DFT results

Task: estimate the r²SCAN result for the 155Gd Mössbauer parameters of tetragonal GdLaO2Te (I4mm).
Answer: Gd IS (vs. SmPd3 source) 0.54 mm/s, e²qQ for Gd 7.89 mm/s, V_zz(Gd) 17.9 ×10²¹ V/m² and η_Q(Gd) 0.00